| crystal | functional | remark | reciprocal of the frozen-ion interface capacitance per unit area [m²/F] | frozen-ion interfacial contribution to the equivalent oxide thickness [Å] |
|---|---|---|---|---|
| LaScO3(100) grown on Ta(110) | r²SCAN+rVV10 | carriers leaked into the film; an idealized interface; this method failed its lab check | -2.1 | -0.7 |
| R3c LiTaO3(11-20) on Fm-3m NiSi2(110) | r²SCAN+rVV10 | carriers leaked into the film; an idealized interface; this method failed its lab check | -2.1 | -0.7 |